DFT results

Task: estimate the r2SCAN+SOC result for RhPt2Zn3 (space group No. 123).
Answer: unit cell volume (Z = 1) 82.68 Å³

Q: What does GGA-PBE give for Ca2CuSbO4 (space group No. 123)?
A: The volume of the unit cell is 111.9 Å³, the number of formula units Z is 1 and the volume per atom is 13.99 Å³.